First-principles data

crystal	space group	theory	remark	highest phonon wavenumber at q = 0 (without LO–TO splitting) [cm⁻¹]
KIF2	P63/mmc	WC	without LO-TO splitting	471